Calculated properties

At the r2SCAN meta-GGA level, the amorphous-SiO<sub>2</sub>/mostly crystalline HfO<sub>2</sub> interface with an oxide layer of Sm and V in a 50:50 ratio (remark: a learned potential made the glass) shows a threshold shift of -0.241 V, an added thickness of 3.201 Å and an energy per cation from its crystalline oxide of -0.384 eV.
According to r2SCAN meta-GGA, the amorphous-SiO<sub>2</sub>/mostly crystalline HfO<sub>2</sub> interface with an oxide layer of Li and Lu in a 50:50 ratio (remark: a learned potential made the glass) has a threshold shift of -0.632 V, an added thickness of 1.679 Å and an energy per cation from its crystalline oxide of -0.255 eV.